Computed values

1. orthorhombic Ag₂Nb₃Se₆Te in Amm2, no. 38, (010)-oriented surface, 10.2 Å film: optB88-vdW (remark: doubtful: it includes the strain energy of another functional's geometry) surface energy 0.9 J/m2
2. tetragonal Bi₂HfMgNi₂ in I4̄2d, no. 122: HSE06 with spin–orbit coupling undoped Seebeck coefficient (a, 300 K) -31 μV/K, undoped Seebeck coefficient (a, 600 K) -1 μV/K, undoped Seebeck coefficient (a, 900 K) -3 μV/K, undoped Seebeck coefficient (c, 300 K) 319 μV/K, undoped Seebeck coefficient (c, 600 K) 115 μV/K, undoped Seebeck coefficient (c, 900 K) 73 μV/K
3. hexagonal AlC₂Mo₂Sc in P6₃/mmc, no. 194: DFT-r2SCAN shear modulus 91.5 GPa, Young's modulus 239 GPa, Poisson ratio 0.31, density 6.26 g/cm³, hydrostatic bulk modulus 206 GPa, universal anisotropy index 0.93
4. WMoTe2Se2 in P-6m2, at 300 K: r2SCAN+rVV10 frequency below which heat is carried (50%) 62 cm-1, frequency below which heat is carried (90%) 101 cm-1
5. rhombohedral GdKTe₂ in R3̄m, no. 166: r2SCAN+rVV10 gap slope with pressure -76.3 meV/GPa, theoretical gap slope with log volume 2.39 eV, theoretical least direct gap slope with log volume 2.39 eV, log moment slope with log volume 0.01, hydrostatic bulk modulus 31.3 GPa
6. monoclinic BNa₃S₃ in C2/c, no. 15, (101̄)-oriented surface, top layer Na, then S: DFT-r2SCAN surface energy 0.3 J/m2
7. TiIrTe4 in P2/m: r2SCAN+rVV10 reflectance (450 nm) 42 %, reflectance (550 nm) 42 %, reflectance (633 nm) 44 %, reflectance (650 nm) 43 %
8. Ca2Pd3O8 in R-3m: DFT-r2SCAN rms displacement along one axis at 0 K (Ca) 0.045 Å, rms displacement along one axis at 0 K (Pd) 0.030 Å, rms displacement along one axis at 0 K (O) 0.052 Å
9. phosphorene/PbI₂ vdW heterojunction: r2SCAN+rVV10 binding energy 12.2 meV/Å², spacing 3.64 Å, interface dipole 0.0823 eV
10. monoclinic Au₂IrLa₆ in P2₁/c, no. 14: DFT-r2SCAN energy of formation -0.6 eV/atom
11. LiVMoO4Cl in P21/m: DFT-HSE06 theoretical band gap 2.0 eV
12. tetragonal Hf₂NiZr in P4/mmm, no. 123, (110)-oriented surface, 8.9 Å film: DFT-PBEsol theoretical band gap 0.0 eV